First-principles data

## triclinic Ag<sub>2</sub>ZnSiSe<sub>3</sub>S (P1)
HSE06 results
unit cell volume (8 atoms): 187.8 Å³

## tetragonal Rb<sub>4</sub>TeSe (P4/mmm)
r²SCAN results
cell volume: 286.0 Å³
number of formula units Z: 1

## tetragonal InSi<sub>2</sub>VO<sub>8</sub> (I-4m2)
RPBE results
unit cell volume (Z = 2): 257.2 Å³

## rhombohedral WTaCSi (R3m)
SevenNet-l3i5 (machine-learned potential) results
cell volume V (hexagonal axes): 161.9 Å³
number of atoms in the cell: 12